Calculated properties

N6Nb2Pr3 in I4/mmm, #139 by r2SCAN → density 7.01 g/cm³, formation energy with respect to competing phases -143 meV per atom, N(EF) 0.14 per eV per atom
BiF6Lu in Fm-3m, #225 by r2SCAN → density 4.86 g/cm³, formation energy with respect to competing phases 102 meV per atom, cohesive energy per atom 4.89 eV atom⁻¹
Ga2Se6Zn3 in R3, #146 by r2SCAN → density 5.10 g/cm³, formation energy with respect to competing phases 23 meV per atom, cohesive energy per atom 3.07 eV atom⁻¹
2H β-gallium monoselenide by r²SCAN+D4 → density 5.00 g/cm³, formation energy with respect to competing phases -92 meV per atom; vs expt.: density = 5.03 g/cm³ (hexagonal)
Mn2NiO5 in P-1, #2 by PBE → density 5.39 g/cm³, cohesive energy per atom 4.95 eV atom⁻¹, N(EF) 0.06 per eV per atom
AlLuPd in Pnma, #62 by r2SCAN → density 9.06 g/cm³, formation energy with respect to competing phases -51 meV per atom, cohesive energy per atom 4.92 eV atom⁻¹, N(EF) 0.38 per eV per atom
BrHPb in P4/nmm, #129 by r²SCAN+rVV10 → density 7.63 g/cm³, formation energy with respect to competing phases 154 meV per atom, cohesive energy per atom 2.68 eV atom⁻¹
BCNa in P63/mmc, #194 by r2SCAN → density 2.68 g/cm³, formation energy with respect to competing phases 24 meV per atom, cohesive energy per atom 5.08 eV atom⁻¹
CaPbSr in Pnma, #62 by r²SCAN+rVV10 → density 5.28 g/cm³, formation energy with respect to competing phases -33 meV per atom, cohesive energy per atom 3.18 eV atom⁻¹
AsMn2Pd in P21/m, #11 by r2SCAN → density 7.58 g/cm³, formation energy with respect to competing phases 56 meV per atom, cohesive energy per atom 3.80 eV atom⁻¹, N(EF) 0.27 per eV per atom
HK2NbO4 in Pc, #7 by r2SCAN → density 3.65 g/cm³, formation energy with respect to competing phases 7 meV per atom, cohesive energy per atom 5.00 eV atom⁻¹
N2SrZr in R-3m, #166 by r2SCAN → density 5.89 g/cm³, formation energy with respect to competing phases -85 meV per atom, cohesive energy per atom 5.83 eV atom⁻¹